Calculated properties

Within PBEsol, Ge1 Si1 (space group P3m1) is found to have a cell volume V (6 atoms) of 127.8 Å³.

Within r2SCAN, Pt3CuBe2 (space group P4/mmm) is found to have a unit cell volume of 72.24 Å³, a number of formula units Z of 1 and a volume per atom of 12.04 Å³.

delafossite CuInO2 (space group R-3m) was studied in PBE, where its unit cell volume (hexagonal axes) equals 171.3 Å³ and its number of atoms in the cell equals 12.

anti-B-sesquioxide-type Mg₃N₂ was studied in SOGGA11, where its conventional cell volume (30 atoms) equals 349.8 Å³ and its volume per atom equals 11.66 Å³.

As3 Ge1 Li1 Si2 (space group Pnma) was studied in r2SCAN+rVV10, where its conventional cell volume equals 633.9 Å³ and its number of formula units Z equals 4.

Nb10Ge6P (space group P-31m) was studied in r2SCAN, where its cell volume equals 280.5 Å³ and its number of formula units Z equals 1.

Within PBEsol, Co1 Mo2 (space group Fm3̄m) is found to have a conventional cell volume of 182.4 Å³ and a number of formula units Z of 4.

Within SevenNet-0 (machine-learned potential), Pt3 U1 (space group P6₃/mmc) is found to have a unit cell volume of 144.5 Å³, a number of formula units Z of 2 and a volume per atom of 18.06 Å³.

Within PBEsol, Co4 Zn1 Zr3 (space group R3̄m) is found to have a cell volume V (hexagonal axes, Z = 3) of 347.6 Å³ and a volume per atom of 14.48 Å³.

MgZnO2 (space group P-4m2) was studied in MACE-MPA-0 (machine-learned potential), where its unit cell volume equals 49.03 Å³ and its number of atoms in the cell equals 4.

As1 Hg1 Sb1 Sr2 (space group Cmc2₁) was studied in MACE-MPA-0 (machine-learned potential), where its cell volume V (Z = 4) equals 627.5 Å³.

Within PBE, S4 Ta1 (space group P4/mcc) is found to have a cell volume of 191.7 Å³, a number of formula units Z of 2 and a volume per atom of 19.17 Å³.